Calculated properties

Q: What does WC give for MgLuNS [P4/mmm]?
A: The theoretical band gap E_g is 0.64 eV.

Q: What does HSE06+D3(BJ) give for Sn3SeS5 [P3m1, No. 156] (+1.5% biaxial strain in the (0001) plane)?
A: The theoretical band gap E_g is 1.76 eV.